Computed values

According to DFT (r2SCAN), MgS₃ (Fdd2, No. 43) has a cell volume V (32 atoms) of 653.4 Å³ and a volume per atom of 20.42 Å³.

At the DFT (r2SCAN) level, Cu₂Ge₂O₅ (P1̄, No. 2) shows a unit cell volume of 219.6 Å³, a number of atoms in the cell of 18 and a volume per atom of 12.20 Å³.

According to r2SCANh, γ-K₂CO₃ has a cell volume (Z = 4) of 370.8 Å³ and a volume per atom of 15.45 Å³.

According to DFT (PBEsol), Hf2Co (P-3m1) has a volume of the unit cell of 103.6 Å³, a number of formula units Z of 2 and a volume per atom of 17.26 Å³.

At the DFT (r2SCAN) level, PtCs₂C₂ (P3̄m1, No. 164) shows a volume of the unit cell (5 atoms) of 146.2 Å³.

At the DFT (r2SCAN) level, Ga (Immm, No. 71) shows a volume of the conventional unit cell of 81.16 Å³ and a number of atoms in the cell of 4.

According to DFT (PBEsol), W₂Ta₃C₅ (Immm, No. 71) has a unit cell volume (20 atoms) of 213.5 Å³.

According to optB88-vdW, GaPt₂Ti₃ (P4/mmm, No. 123) has a unit cell volume of 93.60 Å³ and a number of formula units Z of 1.

According to DFT (PBEsol), Li2HgBi (F-43m) has a cell volume V of 353.0 Å³, a number of formula units Z of 4 and a volume per atom of 22.06 Å³.

According to DFT (PBEsol), CoPdOTe (R3m, No. 160) has a volume of the conventional unit cell (hexagonal axes) of 187.5 Å³ and a number of formula units Z of 3.

According to DFT (r2SCAN), Mo₂CuLiNa₂O₈ (C2/m, No. 12) has a unit cell volume of 357.0 Å³ and a number of formula units Z of 2.

At the r2SCAN+rVV10 level, Bi₅Rh₄Ni (C2/c, No. 15) shows a unit cell volume (Z = 4) of 832.4 Å³.